Computed values

Q: What does r2SCAN + SOC give for CuCd2GaTe4 (I-42m, no. 121) (remark: The undoped crystal's own electrons and holes change the coefficient by 10 μV/K or more up to 10¹⁹ per cm³ at 900 K, and the second set's often at heavier doping and lower temperature too. Those values hang on the gap, and on giving electrons and holes the same relaxation time. r2SCAN usually makes a gap too narrow. HSE06 gives these bands a gap of 1.09 eV)?
A: The undoped carriers of each sign (600 K) is 2.7e+16 per cm³ and the undoped carriers of each sign (900 K) is 5e+17 per cm³.

Task: estimate the r2SCAN + SOC result for Cu2HfSeS2 (C2/m) (remark: The undoped crystal's own electrons and holes change the coefficient by 10 μV/K or more up to 10¹⁹ per cm³ at 900 K, and the second set's often at heavier doping and lower temperature too. Those values hang on the gap, and on giving electrons and holes the same relaxation time. r2SCAN usually makes a gap too narrow).
Answer: undoped carriers of each sign (600 K) 1.6e+16 per cm³ and undoped carriers of each sign (900 K) 6.9e+17 per cm³

Q: What does HSE06 + SOC give for NaAlSi (P4/nmm, no. 129)?
A: The undoped carriers of each sign (300 K) is 1.7e+20 per cm³, the undoped carriers of each sign (600 K) is 2.1e+20 per cm³ and the undoped carriers of each sign (900 K) is 2.6e+20 per cm³.

Q: What does HSE06 + SOC give for LuRh3C (Pm-3m, no. 221)?
A: The undoped carriers of each sign (300 K) is 3.1e+20 per cm³, the undoped carriers of each sign (600 K) is 3.3e+20 per cm³ and the undoped carriers of each sign (900 K) is 3.9e+20 per cm³.

Task: estimate the r2SCAN + SOC result for Cu3SbS3 (P212121) (remark: The undoped crystal's own electrons and holes change the coefficient by 10 μV/K or more up to 10¹⁸ per cm³ at 900 K, and the second set's often at heavier doping and lower temperature too. Those values hang on the gap, and on giving electrons and holes the same relaxation time. r2SCAN usually makes a gap too narrow. HSE06 gives these bands a gap of 1.93 eV).
Answer: undoped carriers of each sign (600 K) 3.1e+15 per cm³ and undoped carriers of each sign (900 K) 3e+17 per cm³